When SrPt2Ga2 (space group P4/nmm) is calculated with r²SCAN, the average QTAIM atomic volume of Sr is 17.8 Å³, the average QTAIM atomic volume of Pt is 25.8 Å³ and the average QTAIM atomic volume of Ga is 14.8 Å³.
We ran r²SCAN on BaZr3O4F6 (space group #225) and found that its ∂Eg/∂p is 22.8 meV/GPa, its theoretical dE_g/d ln V is -3.81 eV, its theoretical derivative of the smallest direct gap with respect to ln V is -3.95 eV and its bulk modulus is 167 GPa.
We ran r²SCAN on NaRhF5 (space group #15) and found that its theoretical energy gap is 0.74 eV.
We ran TPSS on BaPbTi2O6 (space group #25) (remark: doubtful: it includes the strain energy of another functional's geometry) and found that its formation energy from the elements is -2.78 eV atom⁻¹.
We ran r²SCAN on BaAg4In4 (space group P42/nmc) and found that its plasma energy is 4.48 eV, its vF,rms is 6.69 ×10⁵ m/s, its electrical resistivity times electron MFP is 17.7 ×10⁻¹⁶ Ω m², its ħω_p,min is 3.79 eV, its ħω_p (max) is 4.78 eV and its resistivity–mean free path product along the best axis is 15.8 ×10⁻¹⁶ Ω m².
We ran r2SCAN+U+rVV10 on NaCo2(SO3)2(OH)·H2O (space group #2) and found that its shear modulus of elasticity is 23.8 GPa, its E-modulus is 62.1 GPa, its Poisson's coefficient ν is 0.30, its ρ_calc is 3.20 g cm⁻³, its bulk modulus is 46.6 GPa and its universal anisotropy index A^U is 1.5.
We ran r²SCAN on NaAlNpO5 (space group C2/c) and found that its formation energy from the elements is -2.91 eV atom⁻¹.
We ran r2SCAN+rVV10 on C13H9N3O4Se (space group P-1) and found that its formation energy from the elements is -0.12 eV atom⁻¹.
When BaTiO2(O2) (space group #100) is calculated with HSE, the theoretical minimum direct band gap is 4.26 eV and the theoretical E_gap with SO coupling is 4.26 eV.
When calcium monophosphide(10-11) (space group #189) (outermost layer a half-occupied layer of Ca, subsurface CaP, from the bulk band edges) is calculated with r²SCAN, the conduction band minimum below the vacuum level is 2.13 eV.
When a neutral Al vacancy in Ti3AlN (space group Pm-3m) (Al-rich) is calculated with r²SCAN, the formation energy without structural relaxation is 3.01 eV and the change in total magnetic moment is 0.0 μ_B.
When Al on Hf's site in amorphous Hf2Si2O5N2 is calculated with HSE (remark: this method failed its lab check in oxides; a learned potential made the glass; the carrier often lies away from the defect), the site-to-site spread (1σ) of the (0/-1) transition level above the valence band maximum is 0.21 eV.
When MgHf3N(110) (space group #221) is calculated with r²SCAN, the E_surf is 2.05 J/m^2.
We ran DFT-LDA on ZnCdSb4 (space group #7) and found that its speed of sound (longitudinal, polycrystalline) is 3.553 km/s, its transverse wave speed cT in a polycrystalline solid is 1.897 km/s and its elastic Debye temperature θD is 198.8 K.
When AsOF (space group #14) is calculated with r2SCAN+rVV10, the number of 4s electrons per arsenic atom in filled states is 1.5, the normalized first moment of the occupied As 4s projected density of states about the VBM is -6.68 eV, the number of 4p electrons per arsenic atom in filled states is 1.6, the normalized first moment of the occupied As 4p projected density of states about the VBM is -3.84 eV, the number of 2p electrons per oxygen atom in filled states is 4.9 and the normalized first moment of the occupied O 2p projected density of states about the VBM is -3.26 eV.
When interstitial H (H_i) in Zn4TeSe3 (space group #160) (in the growth that favours it most) is calculated with r2SCAN+rVV10 with HSE06 band edges, the defect formation energy with EF halfway between the VBM and CBM is 2.35 eV.
When CdHg3Zn4Se8 (space group #156) is calculated with r²SCAN, the volume per atom is 25.9 A^3/atom.
We ran HSE06 + SOC on p-type transport in Cu2B2SeS3 (space group #5) and found that its absolute Seebeck coefficient S(T = 900 K) at doping level N = 1e+18 cm⁻³ is 693 μV/K, its absolute Seebeck coefficient S(T = 900 K) at doping level N = 1e+19 cm⁻³ is 495 μV/K, its absolute Seebeck coefficient S(T = 900 K) at doping level N = 1e+20 cm⁻³ is 307 μV/K and its absolute Seebeck coefficient S(T = 900 K) at doping level N = 1e+21 cm⁻³ is 157 μV/K.
We ran r2SCAN+U on Cu2Mn3O8 (space group #12) and found that its DOS effective mass md* of the conduction band is 1.8 m_e, its NC (300 K) is 5.8e+19 per cm³, its E(next same-spin CB) − E(lowest CB) is 1.01 eV, its opposite-spin CB edge relative to the overall CB minimum is 1.64 eV, its hole effective mass is 7.2 m_e and its mdh* is 9.4 m_e.
We ran r²SCAN on SrYAuSe3 (space group #63) and found that its CBM effective mass is 0.23 m_e.
We ran HSE on CuAuSn (space group #139) (+1% biaxial strain in the (001) plane) and found that its volume per atom is 18.5 A^3/atom.
We ran r2SCAN+rVV10 on TlTaS3 (space group #62) and found that its total magnetic moment per atom is 0.00 Bohr magnetons per atom.
We ran r²SCAN on the vacancy–Si complex (v_Hf–Si_Hf) in hafnon (hafnium orthosilicate) (remark: the host may rearrange around Si_Hf–v_Hf(+3); the host may rearrange around v_Hf(+2)) and found that its complex binding energy (Si_Hf^{+1} + v_Hf^{+2} -> (Si_Hf–v_Hf)^{+3}, isolated defects minus complex) is 1.92 eV.
We ran r2SCAN+U on Tl2PbNpI8 (space group #10) and found that its unsigned on-site spin magnetic moment (Np, w/ SOC) is 3.04 μ_B.